Computed values

VW14Mo [Cmmm] by r2SCAN => elastic stiffness constant C11 537 GPa, elastic stiffness constant C12 198 GPa, elastic stiffness constant C13 197 GPa, elastic stiffness constant C22 511 GPa, elastic stiffness constant C23 224 GPa, elastic stiffness constant C33 507 GPa
Zr3Ti3SiAs2 [P-62m] by r2SCAN => elastic stiffness constant C11 260 GPa, elastic stiffness constant C12 92.0 GPa, elastic stiffness constant C13 91.5 GPa, elastic stiffness constant C33 244 GPa, elastic stiffness constant C44 104 GPa
Ti8In2Sb [C2/m] by r2SCAN => elastic stiffness constant C46 11.4 GPa
ScSbS3 [P21/m] by r2SCAN+rVV10 => elastic stiffness constant C11 96.2 GPa, elastic stiffness constant C12 29.1 GPa, elastic stiffness constant C13 19.8 GPa, elastic stiffness constant C22 101 GPa, elastic stiffness constant C23 18.1 GPa, elastic stiffness constant C33 36.7 GPa
LaCuO3 [Pm-3m] by r2SCAN => elastic stiffness constant C11 369 GPa, elastic stiffness constant C12 106 GPa, elastic stiffness constant C44 97.2 GPa
C5H9N2NaO6 [P-1] by r2SCAN+rVV10 => elastic stiffness constant C44 3.1 GPa, elastic stiffness constant C55 9.0 GPa, elastic stiffness constant C66 6.6 GPa, elastic stiffness constant C14 -2.0 GPa, elastic stiffness constant C15 2.6 GPa, elastic stiffness constant C16 -9.1 GPa
Au4Ga2Bi3 [C2/m] by r2SCAN => elastic stiffness constant C44 5.7 GPa, elastic stiffness constant C55 16.6 GPa, elastic stiffness constant C66 39.8 GPa, elastic stiffness constant C15 12.3 GPa, elastic stiffness constant C25 11.5 GPa, elastic stiffness constant C35 -0.7 GPa
Ba3InAlGe2 [Imm2] by r2SCAN => elastic stiffness constant C11 83.4 GPa, elastic stiffness constant C12 14.9 GPa, elastic stiffness constant C13 18.0 GPa, elastic stiffness constant C22 61.9 GPa, elastic stiffness constant C23 22.1 GPa, elastic stiffness constant C33 64.4 GPa
Y3Rh3Ga8 [Immm] by r2SCAN => elastic stiffness constant C11 185 GPa, elastic stiffness constant C12 72.4 GPa, elastic stiffness constant C13 67.2 GPa, elastic stiffness constant C22 157 GPa, elastic stiffness constant C23 73.4 GPa, elastic stiffness constant C33 177 GPa
magnesium hexafluorotitanate [R-3] by r2SCAN => elastic stiffness constant C15 -2.2 GPa
Sr2InSn [P21/m] by r2SCAN => elastic stiffness constant C44 30.3 GPa, elastic stiffness constant C55 19.3 GPa, elastic stiffness constant C66 25.4 GPa, elastic stiffness constant C15 -5.2 GPa, elastic stiffness constant C25 1.0 GPa, elastic stiffness constant C35 1.1 GPa
V2W3Cr [Cmmm] by r2SCAN => elastic stiffness constant C11 409 GPa, elastic stiffness constant C12 235 GPa, elastic stiffness constant C13 180 GPa, elastic stiffness constant C22 408 GPa, elastic stiffness constant C23 180 GPa, elastic stiffness constant C33 457 GPa
AuAsTe2 [P2] by r2SCAN+rVV10 => elastic stiffness constant C11 47.4 GPa, elastic stiffness constant C12 14.6 GPa, elastic stiffness constant C13 23.5 GPa, elastic stiffness constant C22 29.8 GPa, elastic stiffness constant C23 20.1 GPa, elastic stiffness constant C33 79.3 GPa
Ca2InAlO5 [Cmc21] by r2SCAN => elastic stiffness constant C44 75.0 GPa, elastic stiffness constant C55 57.2 GPa, elastic stiffness constant C66 86.1 GPa
rock-salt YTe [Fm-3m] by r2SCAN+rVV10 => elastic stiffness constant C11 175 GPa, elastic stiffness constant C12 16.1 GPa, elastic stiffness constant C44 9.3 GPa
GaO [P41212] by r2SCAN => elastic stiffness constant C11 113 GPa, elastic stiffness constant C12 89.2 GPa, elastic stiffness constant C13 81.2 GPa, elastic stiffness constant C33 213 GPa, elastic stiffness constant C44 44.5 GPa, elastic stiffness constant C66 62.9 GPa
V2Ru3Ir3 [Pm] by r2SCAN => elastic stiffness constant C46 -3.8 GPa
YMnIr [Imma] by r2SCAN => elastic stiffness constant C44 70.1 GPa, elastic stiffness constant C55 64.6 GPa, elastic stiffness constant C66 44.3 GPa
Nb2SiS10 [P21212] by r2SCAN+rVV10 => elastic stiffness constant C11 96.0 GPa, elastic stiffness constant C12 9.5 GPa, elastic stiffness constant C13 12.5 GPa, elastic stiffness constant C22 19.0 GPa, elastic stiffness constant C23 5.6 GPa, elastic stiffness constant C33 24.0 GPa
Ba3VO5 [P4/ncc] by r2SCAN+U => elastic stiffness constant C11 85.7 GPa, elastic stiffness constant C12 44.8 GPa, elastic stiffness constant C13 53.9 GPa, elastic stiffness constant C33 132 GPa, elastic stiffness constant C44 47.2 GPa, elastic stiffness constant C66 23.9 GPa
Mg2Mn3VS8 [C2/m] by r2SCAN => elastic stiffness constant C46 11.6 GPa
CuAl5Te8 [C2] by r2SCAN+rVV10 and r2SCAN => elastic stiffness constant C46 0.0 GPa
C3H5BrN2O [P21/c] by r2SCAN+rVV10 => elastic stiffness constant C46 1.2 GPa
Mg17Al11Ge [Cm] by r2SCAN => elastic stiffness constant C44 36.0 GPa, elastic stiffness constant C55 21.6 GPa, elastic stiffness constant C66 22.2 GPa, elastic stiffness constant C15 -0.6 GPa, elastic stiffness constant C25 -0.3 GPa, elastic stiffness constant C35 -0.1 GPa